At the PBEsol level, In$_2$GaAs$_2$Sb in Imm2 shows a cell volume V (12 atoms) of 339.1 Å³.

At the PET-OMat-S (machine-learned potential) level, Sc$_4$Ga$_3$BN$_8$ in Pm shows a cell volume (Z = 1) of 198.5 Å³.